crystal, symmetry, functional, result
Ir2AgGa2, "P4/mbm, no. 127", r2SCAN meta-GGA, mean Bader effective charge QB of Ir -0.83 e; mean Bader effective charge QB of Ag 0.16 e; mean Bader effective charge QB of Ga 0.74 e
Ga2TaNbO8, "Cmmm, no. 65", DFT (PBEsol), transverse sound velocity vt of the polycrystalline aggregate 3.803 km s⁻¹; elastic Debye temperature θD 569.7 K